First-principles data

2H-AuAlO2 [P63/mmc] was studied in PBEsol, where its cell volume V equals 88.54 Å³, its number of formula units Z equals 2 and its volume per atom equals 11.07 Å³.

tetragonal MgZn$_{4}$O$_{5}$ [No. 82] was studied in PBEsol, where its unit cell volume equals 235.7 Å³, its number of formula units Z equals 2 and its volume per atom equals 11.78 Å³.